When Y₅Cu₄Ag (space group P4/mmm) is calculated with DFT (r2SCAN), the E_above_hull is 19 meV per atom, the cohesive energy is 4.14 eV atom⁻¹, the total DOS at the Fermi energy is 0.54 per eV per atom, the bare linear specific-heat coefficient γb is 12.8 mJ/(mol K²) and the mass per unit volume is 6.26 g cm⁻³.
When Ba4In2Te2S5 (space group P4/mbm) is calculated with r2SCAN+rVV10, the entropy of lattice vibrations at 50 K is 83 J/(mol K), the entropy of lattice vibrations at 100 K is 214 J/(mol K), the entropy of lattice vibrations at 200 K is 400 J/(mol K), the entropy of lattice vibrations at 298 K is 520 J/(mol K), the entropy of lattice vibrations at 600 K is 741 J/(mol K) and the entropy of lattice vibrations at 1000 K is 906 J/(mol K).
We ran PBEsol+DMFT on NbW₃S₈ (space group R3̄m) and found that its Sommerfeld constant is 7.03 mJ/(mol K²).
We ran DFT (r2SCAN) on MgZr₇H₁₆ (space group Fm3̄m) and found that its E_above_hull is 13 meV per atom, its cohesive energy is 3.87 eV atom⁻¹, its total DOS at the Fermi energy is 0.27 per eV per atom, its bare linear specific-heat coefficient γb is 15.4 mJ/(mol K²) and its mass per unit volume is 5.16 g cm⁻³.
When SrRhGe₂Si (space group I4mm) is calculated with DFT (r2SCAN), the E_above_hull is 88 meV per atom, the cohesive energy is 4.53 eV atom⁻¹, the total DOS at the Fermi energy is 0.34 per eV per atom, the bare linear specific-heat coefficient γb is 4.00 mJ/(mol K²) and the mass per unit volume is 6.22 g cm⁻³.
We ran a learned potential, harmonic, on a structure that the potential relaxed and DFT didn't on NaBeP (space group P6₃/mmc) and found that its first phononic band gap edge ratio from a machine-learned interatomic potential (upper/lower, 1 when there is no gap) is 1.45, its ZPE (MLIP) is 58.3 meV per atom and its vibrational contribution to the entropy at T = 298 K (ML potential) is 66.6 J/(mol K).
When Ru₄Al₁₃ (space group C2/m) is calculated with DFT (r2SCAN), the E_above_hull is 0.0 meV per atom, the cohesive energy is 4.80 eV atom⁻¹, the total DOS at the Fermi energy is 0.21 per eV per atom, the bare linear specific-heat coefficient γb is 8.3 mJ/(mol K²) and the mass per unit volume is 4.81 g cm⁻³.
We ran PBEsol+DMFT on RuZn3 (space group I4/mmm) and found that its Sommerfeld constant is 5.012 mJ/(mol K²).
We ran r2SCAN+rVV10 on Al2SbAs (space group P-4m2) and found that its CV at 50 K is 25.2 J/(mol K), its CV at 100 K is 50.4 J/(mol K), its CV at 200 K is 79.2 J/(mol K), its CV at 298 K is 89.2 J/(mol K), its CV at 600 K is 96.8 J/(mol K) and its CV at 1000 K is 98.8 J/(mol K).
When MnFe2CoP2 (space group Pmc21) is calculated with DFT (r2SCAN), the E_above_hull is 0.0 meV per atom, the cohesive energy is 4.50 eV atom⁻¹, the total DOS at the Fermi energy is 0.17 per eV per atom, the bare linear specific-heat coefficient γb is 2.40 mJ/(mol K²) and the mass per unit volume is 7.12 g cm⁻³.
When Y₄BiTe₂Se (space group P2/m) is calculated with r2SCAN+rVV10, the E_above_hull is 46 meV per atom, the cohesive energy is 5.02 eV atom⁻¹, the total DOS at the Fermi energy is 0.43 per eV per atom, the bare linear specific-heat coefficient γb is 8.08 mJ/(mol K²), the mass per unit volume is 6.61 g cm⁻³ and the SOC-corrected formation energy is -1.555 eV atom⁻¹.
We ran harmonic phonons in HSE06 (as a correction to r2SCAN's) on CuAu-ordered GaAlN₂ (space group P4̄m2) and found that its heat capacity at 298 K in the harmonic approximation (HSE06) is 64.4 J/(mol K), its upper-to-lower edge frequency ratio of the lowest phonon band gap (HSE06, 1 if no gap) is 1.15, its highest Γ-point phonon frequency without LO-TO splitting (HSE06) is 716 1/cm, its largest imaginary phonon frequency (HSE06, given as negative, 0 if none) is 0 1/cm, its lowest HSE06 optical phonon frequency at Γ (negative if imaginary) is 266 1/cm and its average phonon frequency (HSE06) is 479 1/cm.
We ran PBEsol+DMFT on FeZn₁₂ (space group Im3̄) and found that its Sommerfeld constant is 25.78 mJ/(mol K²).
We ran PBEsol+DMFT on Ir2TiAl4 (space group R-3m) (on the lattice of Ir2CuAl4) and found that its Sommerfeld constant is 5.705 mJ/(mol K²).
When InGaAl2N4 (space group Cm) is calculated with DFT (PBEsol), the wavenumber of the lowest-lying optical phonon at the Brillouin zone centre (negative if imaginary) is 122.0 1/cm, the average linear thermal expansion coefficient at room temperature is 3.387 ×10⁻⁶ K⁻¹, the Grüneisen parameter at room temperature is 0.751, the Cp at room temperature is 138.16 J/(mol K) and the 298.15 K entropy is 122.00 J/(mol K).
When SrCaIrRh3 (space group R3m) (+2% biaxial strain in the (11-20) plane) is calculated with PBEsol+DMFT, the Sommerfeld constant is 20.928 mJ/(mol K²).